First-principles data

compound & space group & functional & mean linear thermal expansion at 300 K by r2SCAN [10⁻⁶/K] & mean linear thermal expansion from 300 to 1000 K by r2SCAN [10⁻⁶/K] & mean Grüneisen parameter at 300 K by r2SCAN & thermal pressure coefficient at 300 K by r2SCAN [MPa/K] \\
\hline
BaGdZn$_2$Ge$_2$ & P6$_3$/mmc & r2SCAN, quasi-harmonic to first order & 12.7 & 13.0 & 1.38 & 2.30 \\